First-principles data

At the a learned potential, harmonic, on a structure that the potential relaxed and DFT didn't level, Na3Li2Cu3Ti4O12 (space group C2/m) shows an edge ratio ν_high/ν_low of the lowest-lying vibrational band gap predicted by an ML potential (1 for a gapless spectrum) of 1, a zero-point energy from a machine-learned potential of 65.8 meV/atom and a vibrational entropy at 298 K from a machine-learning potential of 463 J/(mol K). At the r²SCAN level, La12YCo7 (space group R-3) shows an E above hull of 118 meV/atom, a cohesive energy per atom of 4.17 eV atom⁻¹, a DOS(EF) of 0.86 per eV per atom, a band-structure Sommerfeld coefficient γ_band of 40.4 mJ/(mol K²) and a crystal density of 6.31 g/cm^3. According to r²SCAN, Mg2Cu2Zn (space group Immm) has an E above hull of 65 meV/atom, a cohesive energy per atom of 2.64 eV atom⁻¹, a DOS(EF) of 0.34 per eV per atom, a band-structure Sommerfeld coefficient γ_band of 4.05 mJ/(mol K²) and a crystal density of 5.04 g/cm^3. According to PBEsol+DMFT, tetragonal bilayer Ruddlesden–Popper La3Ni2O7 has a Sommerfeld coefficient of 59.71 mJ/(mol K²). According to r²SCAN, SrY2Au2 (space group P4/mbm) has an E above hull of 123 meV/atom, a cohesive energy per atom of 4.03 eV atom⁻¹, a DOS(EF) of 0.93 per eV per atom, a band-structure Sommerfeld coefficient γ_band of 11.00 mJ/(mol K²), a crystal density of 8.08 g/cm^3 and a spin-orbit-corrected formation energy per atom of -0.681 eV atom⁻¹. According to a learned potential, harmonic, on a structure that the potential relaxed and DFT didn't, Na4SrFe3P4O16 (space group P21/c) has an edge ratio ν_high/ν_low of the lowest-lying vibrational band gap predicted by an ML potential (1 for a gapless spectrum) of 1.2, a zero-point energy from a machine-learned potential of 79.9 meV/atom and a vibrational entropy at 298 K from a machine-learning potential of 560 J/(mol K). According to r²SCAN, CrNpOSe2 (space group C2/m) has an E above hull of 0.0 meV/atom, a cohesive energy per atom of 5.14 eV atom⁻¹, a DOS(EF) of 0.24 per eV per atom, a band-structure Sommerfeld coefficient γ_band of 2.80 mJ/(mol K²), a crystal density of 8.35 g/cm^3 and a spin-orbit-corrected formation energy per atom of -1.952 eV atom⁻¹. At the r²SCAN level, V6NiAs (space group Pm-3) shows an E above hull of 50 meV/atom, a cohesive energy per atom of 4.74 eV atom⁻¹, a DOS(EF) of 0.83 per eV per atom, a band-structure Sommerfeld coefficient γ_band of 15.76 mJ/(mol K²) and a crystal density of 7.09 g/cm^3. At the r2SCAN+rVV10 level, Pt5RhSe12 (space group C2/m) shows an E above hull of 12 meV/atom, a cohesive energy per atom of 4.27 eV atom⁻¹, a DOS(EF) of 0.20 per eV per atom, a band-structure Sommerfeld coefficient γ_band of 8.6 mJ/(mol K²), a crystal density of 8.82 g/cm^3 and a spin-orbit-corrected formation energy per atom of -0.439 eV atom⁻¹. According to r²SCAN, Sr3Au3In8 (space group Immm) has an E above hull of 60 meV/atom, a cohesive energy per atom of 3.02 eV atom⁻¹, a DOS(EF) of 0.36 per eV per atom, a band-structure Sommerfeld coefficient γ_band of 11.9 mJ/(mol K²), a crystal density of 8.02 g/cm^3 and a spin-orbit-corrected formation energy per atom of -0.533 eV atom⁻¹. At the r²SCAN level, ordered Sc0.25Ga0.25Al0.5N (space group P2/m) shows a frequency of the lowest Γ-point optical mode (negative values denote imaginary frequencies) of 157.4 cm⁻¹, a direction-averaged CLTE at 300 K of 8.297 ppm/K, an average Grüneisen parameter at 300 K of 1.948, a heat capacity at 300 K under constant pressure of 36.02 J/(mol K) and a S at 298.15 K of 27.90 J/(mol K). At the PBEsol+DMFT level, SmFeGe (space group P4/nmm) shows a Sommerfeld coefficient of 9.549 mJ/(mol K²).